## Na3Ag3P2 [R-3m]
r2SCAN shifted to the HSE06 gap results
static refractive index n(0): 3.28
optical dielectric constant: 10.8
index of refraction n for 589 nm light: 4.07
long-wavelength Δn: 0.585
birefringence value (Δn) at λ = 589 nm: 1.052
photon energy hν at the 1 per micron onset of direct absorption: 1.09 eV

## MgSc2CSn [P2/m], substitutional Ca impurity at the Mg site (CaMg), 1-in-6 replacement
GGA-PBEsol results
N(E) within ~0.4 eV of E_F: 0.206 states/eV per atom